Calculated properties

1. tetragonal FeRh5Zn2 [I4/mmm]: r2SCAN DOS(E_F) 0.59 per eV per atom
2. monoclinic WRh4Ir2 [C2/m]: r2SCAN DOS(E_F) 0.89 per eV per atom
3. orthorhombic BaPd3In [Imma]: r2SCAN DOS(E_F) 0.28 per eV per atom
4. tetragonal Mn4Pt15Sn [P4/mmm]: r2SCAN DOS(E_F) 0.69 per eV per atom